When Ti6Mn5Au [Immm] is calculated with r2SCAN, the DOS at the Fermi level is 0.90 per eV per atom.
When Bi₂MgNb₂O₉ [I4/mmm, tetragonal] is calculated with HSE06, the theoretical band gap Eg is 2.87 eV.
When Cu3Au-type ScPt₃ is calculated with r2SCAN, the (1/ρ)(dρ/dT) at room temperature is 0.35 % per K, the ρ(77 K) is 3.0 μΩ·cm, the resistivity of a 8 nm nanowire along the most favorable of the three axes at room temperature is 26 μΩ·cm, the current-weighted MFP at room temperature is 8.8 nm, the τ_Drude (300 K) is 12 fs and the Wiedemann–Franz electronic thermal conductivity at room temperature is 45 W/m·K.
When Rh₂SiSb [P2₁/m, monoclinic] is calculated with r2SCAN, the Re(ε) at 633 nm is 10 and the ε2 at 633 nm is 20.
When Nb2AlC MAX phase [P63/mmc] (at 300 K) is calculated with r2SCAN, the phonon frequency at which cumulative κ_lat reaches 50% of the total is 158 cm⁻¹ and the phonon frequency at which cumulative κ_lat reaches 90% of the total is 231 cm⁻¹.
We ran PET-OMAD-S (machine-learned potential) on Zn₅S₃Te₂ [R3m, rhombohedral] and found that its E_form is -0.59 eV per atom.
When CsSrRu3RhAs4 [Pmm2] is calculated with r2SCAN, the K0 is 62 GPa.
When Pt(111) on AlF3(01−12) (rhombohedral trifluoride structure) is calculated with r2SCAN+rVV10 (remark: this method failed a lab check: a work of adhesion's change between two substrates), the interfacial work of separation is 0.35 J m-2, the min(W_sep, 2γ_metal) is 0.35 J m-2 and the contact angle is 147 deg.
When the AgCl(100) [Fm-3m]/MgB₇(010) [Imma] heterojunction is calculated with r2SCAN+rVV10 with HSE06 band edges, the valence-band offset (film minus the substrate) is -1.20 eV and the conduction-band offset (film minus the substrate) is -0.993 eV.
We ran r2SCAN on Ba₃Cu₂Ga₉ [Immm, orthorhombic] and found that its unscreened Drude plasma frequency ħω_p is 3.37 eV, its minimum unscreened ħω_p over polarizations is 2.99 eV, its lowest plasmon energy is 11.56 eV, its localised surface plasmon Q factor (−ε1/ε2) for 633 nm light is 0.11, its αs (opaque sample) is 39 % and its visible light transmittance of a 10 nm film is 18 %.
When glassy indium tin oxide (In₀.₆₈Sn₀.₃₂O₁.₆₆) is calculated with r2SCAN+rVV10 (remark: a learned potential made the glass), the Cahill-Watson-Pohl minimum thermal conductivity at room temperature is 0.89 W/m·K, the κ_min (Cahill-Pohl, high-T limit) is 0.99 W/m·K, the longitudinal sound velocity is 4.94 km/s and the transverse speed of sound is 2.48 km/s.
We ran r2SCAN+DMFT at 600 K with a fixed double counting on Mn₂TaAl [Fm-3m, cubic] (double counting: fixed, bands: r2scan, kelvin: 600) and found that its magnetic-ion PDOS normalized to the total DOS at the poorer DMFT gap edge (0 when the gap is absent or determined by a wide band) is 0.00 %.